DFT results

compound  space group  functional  result
rhombohedral ordered In0.8Al0.2Sb  R3m, rhombohedral  r2SCAN meta-GGA  volume of the unit cell (hexagonal axes, 30 atoms) 1020 Å³
monoclinic Ga2Bi2Te3S3  Pm, monoclinic  rVV10  volume of the unit cell (10 atoms) 278.9 Å³; volume per atom 27.89 Å³
orthorhombic Li2NaS3  Amm2, orthorhombic  MACE-MPA-0 (machine-learned potential)  volume of the unit cell 468.6 Å³; number of atoms in the cell 24
monoclinic Sb2OSTe  C2/m, monoclinic  rev-vdW-DF2  volume of the unit cell (20 atoms) 492.1 Å³; volume per atom 24.60 Å³
orthorhombic RuWO4  Cmmm, orthorhombic  DFT (PBEsol)  volume of the unit cell (12 atoms) 128.9 Å³; volume per atom 10.74 Å³
tetragonal NaZnPO4 (sodium zinc orthophosphate)  I-4, tetragonal  r2SCAN meta-GGA  volume of the unit cell 192.4 Å³; number of formula units Z 2; volume per atom 13.74 Å³
tetragonal Al2Mn2Ba  I4/mmm, tetragonal  HSE06 hybrid DFT  volume of the unit cell (Z = 2) 252.7 Å³
orthorhombic Be2CaBN3  Amm2, orthorhombic  r²SCAN+rVV10  volume of the unit cell (14 atoms) 160.4 Å³
sulvanite VCu3S4  -  r2SCAN meta-GGA  volume of the unit cell 155.4 Å³; number of atoms in the cell 8
apatite pentacalcium fluoride triphosphate  -  RPBE  volume of the unit cell 566.2 Å³; number of atoms in the cell 42
trigonal SrMg2S3  P-3m1, trigonal  DFT (PBEsol)  volume of the unit cell 121.3 Å³; number of formula units Z 1; volume per atom 20.22 Å³
rhombohedral SiSb  R3m, rhombohedral  r²SCAN+D3(BJ)  volume of the unit cell (hexagonal axes, 12 atoms) 338.8 Å³; volume per atom 28.23 Å³
trigonal GaCaSiH  P3m1, trigonal  DFT (PBEsol)  volume of the unit cell 65.93 Å³; number of atoms in the cell 4
hexagonal ZnBaOTe  P6_3mc, hexagonal  HSEsol  volume of the unit cell (8 atoms) 200.4 Å³; volume per atom 25.05 Å³
Be2Ge2P3As  C2  PET-OMat-S (machine-learned potential)  volume of the unit cell (16 atoms) 293.2 Å³; volume per atom 18.33 Å³
rhombohedral Al3Gd  R-3m, rhombohedral  r2SCAN meta-GGA  volume of the unit cell (hexagonal axes, Z = 9) 706.3 Å³
cubic Hf2Ta  Fd-3m, cubic  DFT (PBE)  volume of the unit cell (24 atoms) 506.7 Å³; volume per atom 21.11 Å³
orthorhombic SnGe2O6  C222, orthorhombic  PET-OMat-S (machine-learned potential)  volume of the unit cell 336.6 Å³; number of formula units Z 2
hexagonal Y4C2SbP  P-6m2, hexagonal  r2SCAN meta-GGA  volume of the unit cell (Z = 1) 168.2 Å³
GeSiC2  P-4m2  r2SCAN meta-GGA  volume of the unit cell 44.41 Å³; number of formula units Z 1
tetragonal AlNi2Nb8Si  P422, tetragonal  DFT (PBEsol)  volume of the unit cell (12 atoms) 190.1 Å³
rhombohedral SrC6  R-3m, rhombohedral  r2SCAN meta-GGA  volume of the unit cell (hexagonal axes, Z = 3) 239.8 Å³; volume per atom 11.42 Å³
triclinic Cu2TlCsBrCl3  P1, triclinic  DFT (PBEsol)  volume of the unit cell (Z = 1) 247.1 Å³; volume per atom 30.89 Å³
cubic InCu4Mg  F-43m, cubic  r2SCAN meta-GGA  volume of the unit cell 341.0 Å³; number of formula units Z 4
tetragonal Au2RhY  I-4m2, tetragonal  r2SCAN meta-GGA  volume of the unit cell (Z = 2) 146.7 Å³
monoclinic CdNaRbTe2  C2, monoclinic  MACE-MPA-0 (machine-learned potential)  volume of the unit cell (Z = 2) 368.7 Å³
triclinic AsF6B  P-1, triclinic  r²SCAN+rVV10  volume of the unit cell 232.3 Å³; number of formula units Z 2
monoclinic LaTaO4 (lanthanum orthotantalate)  P2_1/c, monoclinic  r2SCAN meta-GGA  volume of the unit cell (12 atoms) 169.3 Å³; volume per atom 14.11 Å³
orthorhombic Y2Sc3N5  Immm, orthorhombic  DFT (PBE)  volume of the unit cell (Z = 2) 257.5 Å³
LaMn4Al8  I4/mmm  DFT (PBEsol)  volume of the unit cell 402.5 Å³; number of formula units Z 2
stibnite diantimony trisulfide  -  PET-MAD-S 1.6+D3(BJ) (machine-learned potential)  volume of the unit cell (20 atoms) 490.9 Å³; volume per atom 24.55 Å³
rhombohedral CuNiF6  R-3, rhombohedral  MACE-MPA-0 (machine-learned potential)  volume of the unit cell (hexagonal axes) 296.3 Å³; number of formula units Z 3